Simulation summary

Compound	Space group	Theory	Result
uranium tungsten carbide (UWC2)	Pnma	PET-MAD-S 1.6 (machine-learned potential)	unit cell volume (16 atoms) 198.2 Å³; volume per atom 12.39 Å³
intermetallic Hf2ReRh	P4/mmm	GGA-PBEsol	cell volume V (4 atoms) 67.40 Å³